DFT results

Within SevenNet-l3i5 (machine-learned potential), NiWF₆ (R3̄, No. 148) is found to have a unit cell volume (hexagonal axes, 24 atoms) of 325.6 Å³. 8H-ZnS was studied in MACE-MPA-0+D3(BJ) (machine-learned potential), where its unit cell volume equals 311.9 Å³, its number of atoms in the cell equals 16 and its volume per atom equals 19.50 Å³. Within HSE, AlPt (P4/mmm) is found to have a unit cell volume of 28.79 Å³, a number of formula units Z of 1 and a volume per atom of 14.39 Å³. Within GGA-PBEsol, WAlSe4 (Pmmm) is found to have a volume of the unit cell of 260.3 Å³ and a number of atoms in the cell of 12. Cd₂PCl (R3m, No. 160) was studied in GGA-PBEsol, where its unit cell volume (hexagonal axes, Z = 3) equals 324.3 Å³. TaCoNiCu (Pmmm, No. 47) was studied in mBEEF, where its unit-cell volume equals 48.35 Å³ and its number of atoms in the cell equals 4. Rb₃Sb₂Br₉ (P3̄m1, No. 164) was studied in HSE, where its unit cell volume equals 537.9 Å³ and its number of formula units Z equals 1. Within r2SCAN+U+rVV10, Fe₂RhCl₈ (Cm, No. 8) is found to have a volume of the unit cell of 544.5 Å³ and a number of formula units Z of 2. Within r²SCAN, Hf₂NbAl (Cmcm, No. 63) is found to have a volume of the conventional unit cell (16 atoms) of 308.6 Å³ and a volume per atom of 19.29 Å³. Within r²SCAN, NbV₃O₁₀ (Pmn2₁, No. 31) is found to have a cell volume (Z = 2) of 394.0 Å³. MgPd₃B (Pm3̄m, No. 221) was studied in r²SCAN, where its volume of the conventional unit cell equals 71.80 Å³, its number of formula units Z equals 1 and its volume per atom equals 14.36 Å³. CsMnVO₄ (F4̄3m, No. 216) was studied in r2SCAN+U, where its unit cell volume (28 atoms) equals 624.1 Å³. Sn (P63/mmc) was studied in GGA-PBE, where its unit cell volume equals 291.6 Å³ and its number of atoms in the cell equals 8. Ge8Te7Se (R3m) was studied in r2SCAN+rVV10, where its volume of the conventional unit cell (hexagonal axes) equals 1285 Å³ and its number of atoms in the cell equals 48. HfTiSi₂ (Pmc2₁, No. 26) was studied in SevenNet-l3i5 (machine-learned potential), where its unit cell volume equals 129.6 Å³ and its number of atoms in the cell equals 8. SnC (P6₃mc, No. 186) was studied in revTPSS, where its unit cell volume equals 129.6 Å³, its number of formula units Z equals 4 and its volume per atom equals 16.20 Å³.